Pd2Pt5Ag in Pbam was studied in r2SCAN meta-GGA, where its formation enthalpy equals -0.01 eV atom⁻¹.
Valence-band holes in AgSnSeF in P4/nmm was studied in r2SCAN + spin-orbit coupling (remark: The undoped crystal's own electrons and holes change the coefficient by 10 μV/K or more up to 10¹⁸ per cm³ at 900 K, and the second set's often at heavier doping and lower temperature too. Those values hang on the gap, and on giving electrons and holes the same relaxation time. r2SCAN usually makes a gap too narrow. HSE06 gives these bands a gap of 1.60 eV), where its thermoelectric power (TEP) at 600 K with doping of 1e+18 per cubic centimetre equals 710 uV/K, its thermoelectric power (TEP) at 600 K with doping of 1e+19 per cubic centimetre equals 511 uV/K, its thermoelectric power (TEP) at 600 K with doping of 1e+20 per cubic centimetre equals 313 uV/K and its thermoelectric power (TEP) at 600 K with doping of 1e+21 per cubic centimetre equals 118 uV/K.